Calculated properties

## sapphire (Al$_2$O$_3$), defect pair of substitutional Zr on the Al site and substitutional F on the O site
DFT (r2SCAN) results
remark: some electrons of F_O–Zr_Al(-3) may be the host's own
ε(3−/2−) − E$_v$: 6.92 eV

## IrLaO$_5$ in P$\bar{1}$, No. 2
DFT (r2SCAN) results
bulk elastic modulus: 68 GPa